DFT results

Within MACE-MPA-0 (machine-learned potential), HfNbTi2O8 (space group #12) is found to have a unit cell volume of 280.4 Å³ and a number of formula units Z of 2.
Within DFT (PBE), orthorhombic CaSnO3 is found to have a cell volume V (Z = 4) of 256.0 Å³.
BaTiF6 (space group #166) was studied in PET-MAD-S 1.6 (machine-learned potential), where its volume of the conventional unit cell (hexagonal axes, Z = 3) equals 343.5 Å³ and its volume per atom equals 14.31 Å³.
B27 TiSi was studied in SevenNet-0 (machine-learned potential), where its unit cell volume (8 atoms) equals 119.6 Å³.